Simulation summary

When Co6Ga5Ge in Cmmm is calculated with r2SCAN (remark: doubtful), the volume of the conventional unit cell (24 atoms) is 279.5 Å³.

When Ti5Se2S2 in C2/m, monoclinic is calculated with PET-OMAD-S (machine-learned potential), the unit-cell volume (18 atoms) is 300.0 Å³.

We ran PET-OMAD-S (machine-learned potential) on ordered Ga0.5Al0.5As in R-3m, rhombohedral and found that its volume of the unit cell (hexagonal axes, 12 atoms) is 221.1 Å³.

We ran HSE06 on Zr3IrGa5 in P-62m and found that its cell volume V (9 atoms) is 155.8 Å³ and its volume per atom is 17.31 Å³.

We ran r2SCAN on CuSi3 in R-3m, rhombohedral and found that its volume of the conventional unit cell (hexagonal axes, Z = 24) is 1694 Å³.

When Ba4Ni4SiO3(PO4)(P2O7)3 in P1, triclinic is calculated with r2SCAN+U, the conventional cell volume (Z = 1) is 574.2 Å³.

When Mn5FeCr6N12 in P4/mmm, tetragonal is calculated with r2SCAN, the volume of the conventional unit cell (Z = 1) is 216.0 Å³.

When Cd3SbBr3 in Pm-3m is calculated with mBEEF, the unit cell volume (7 atoms) is 202.2 Å³ and the volume per atom is 28.89 Å³.